Q: What does r²SCAN give for hexagonal MnN3Sr3 [#176] (non-spin-polarized) (remark: doubtful)?
A: The energy difference ΔE with respect to the ferromagnetically initialised state is 353.4 meV per Mn atom.